Computed values

| crystal | symmetry | case | theory | remark | m_e* [mₑ] | measured |
|---|---|---|---|---|---|---|
| cubic Rb4I3F | Pm-3m | - | PBEsol | - | 0.37 | - |
| cadmium telluride | - | - | PBE | - | 0.05 | electron mass = 0.093 m_e (cubic) |
| rhombohedral HfSiC2 | R3m | +1.2% biaxial strain in the (0001) plane | PBEsol | doubtful | 0.45 | - |
| hexagonal lithium phosphide | P6_3/mmc | - | PBE+D3 | - | 0.29 | - |
| W2MoTe2Se4 | Amm2 | - | r2SCAN+D4 | - | 1.23 | - |
| normal spinel magnesium aluminate | - | -3% biaxial strain in the (001) plane | LDA | - | 0.38 | - |
| BeZnS2 | P-4m2 | -2.4% uniaxial strain along [001] | LDA (VWN) | - | 0.50 | - |
| orthorhombic InAlPAs | Pmm2 | -1.5% biaxial strain in the (001) plane | PBEsol | - | 0.30 | - |
| NaCl-type strontium telluride | - | +1.6% biaxial strain in the (001) plane, other dimensions held | LDA (VWN) | doubtful | 0.35 | - |
| zinc-blende beryllium sulfide | - | - | PBE | - | 0.37 | - |
| hexagonal lanthanum scandate | P-6m2 | - | PBE | - | 0.50 | - |
| tetragonal ordered Sc0.5In0.5N | P4/mmm | at 12 GPa | LDA | doubtful | 0.27 | - |